| Crystal | Symmetry | Theory | Remark | Result |
|---|---|---|---|---|
| Zr3In2Al | P4/mmm | r²SCAN | - | cell volume V (Z = 1) 126.3 Å³ |
| TaSn2ScO6 | Pmm2 | PBEsol | - | unit cell volume (Z = 1) 135.9 Å³ |
| hexagonal palladium monotelluride | - | LDA | - | cell volume V 81.68 Å³; number of atoms in the cell 4; volume per atom 20.42 Å³ |
| Zn2MgSeTe2 | P3m1 | revTPSS | - | cell volume 167.8 Å³; number of atoms in the cell 6; volume per atom 27.97 Å³ |
| Al8Rh3Gd3 | Immm | PBE+U | - | unit-cell volume (Z = 2) 530.0 Å³ |
| In2Au2SrNa | Pmn2_1 | r²SCAN | - | volume of the unit cell (12 atoms) 298.2 Å³; volume per atom 24.85 Å³ |
| MoNb2O6 | P4_2/mnm | PET-OMat-S (machine-learned potential) | doubtful: it relaxed to a cell whose proportions differ from the given one's by over 8% | cell volume 224.6 Å³; number of atoms in the cell 18 |
| Nb2Te | P4/nmm | r²SCAN+D3(BJ) | - | volume of the unit cell (6 atoms) 128.0 Å³ |
| SiO(SO4) | C2/c | r²SCAN | - | unit-cell volume (Z = 4) 282.5 Å³ |
| MnAl2Sn | P-1 | r²SCAN | - | cell volume (Z = 20) 1570 Å³ |
| SnHgCu2STe3 | Cm | PBEsol | - | cell volume 434.5 Å³; number of formula units Z 2 |
| CdSrF4 | Cmcm | PBEsol | - | conventional cell volume (Z = 4) 414.3 Å³ |
| Th2Se5 | Pbcn | r²SCAN-L | - | unit cell volume (Z = 4) 693.3 Å³ |
| Al2V5B4 | Immm | r²SCAN | - | volume of the unit cell 232.8 Å³; number of atoms in the cell 22 |
| CoFe2Hf3 | P4/mmm | r²SCAN | - | unit cell volume 93.54 Å³; number of atoms in the cell 6 |
| Rh4Si3As | Pm | r²SCAN | - | volume of the unit cell 114.1 Å³; number of atoms in the cell 8 |
| In3Ga3N4Sb2 | Cm | PBEsol | - | unit cell volume 425.3 Å³; number of atoms in the cell 24 |
| Y4SiO8 | C2/m | SevenNet-0 (machine-learned potential) | - | cell volume 365.9 Å³; number of formula units Z 2 |
| NbMn2S4 | C2/m | PBEsol | - | cell volume V 214.5 Å³; number of atoms in the cell 14; volume per atom 15.32 Å³ |
| Al3Cu | P-3m1 | PET-OMat-S (machine-learned potential) | - | unit cell volume 59.97 Å³; number of formula units Z 1 |
| Ga4N3Sb | P3m1 | LDA | - | volume of the conventional unit cell 118.6 Å³; number of atoms in the cell 8 |
| Ag5PS4Cl2 | Amm2 | PBEsol | - | volume of the unit cell (Z = 2) 492.4 Å³ |
| Mo2TiNb | Imm2 | HSE12s | - | unit cell volume (Z = 2) 128.7 Å³; volume per atom 16.08 Å³ |
| germanium diselenide (GeSe2) | Pa-3 | r²SCAN | - | volume of the conventional unit cell 261.0 Å³; number of atoms in the cell 12 |
| Mg2SeSO2 | R3m | AM05 | - | unit cell volume (hexagonal axes) 279.0 Å³; number of formula units Z 3; volume per atom 15.50 Å³ |
| PbZnTe2 | I4/mcm | CHGNet 0.3.0 (machine-learned potential) | - | cell volume V (16 atoms) 478.2 Å³ |
| Ag2CdSiTeS3 | Cm | HSE06 | - | unit cell volume (16 atoms) 392.3 Å³ |
| NiAgRu2 | P4mm | MS1 | - | cell volume V 54.42 Å³; number of formula units Z 1 |
| SrSe2 | C2/c | r²SCAN+rVV10 | - | volume of the conventional unit cell (12 atoms) 345.6 Å³ |
| kosmochlor (CrNaSi2O6) | - | revPBE | - | cell volume (40 atoms) 444.8 Å³; volume per atom 11.12 Å³ |
| Fe2Co3MnNi2 | Pmmm | PET-OMat-S (machine-learned potential) | - | volume of the conventional unit cell 89.06 Å³; number of formula units Z 1; volume per atom 11.13 Å³ |
| Mo2Nb | Cmcm | TM | - | cell volume V (Z = 4) 195.1 Å³ |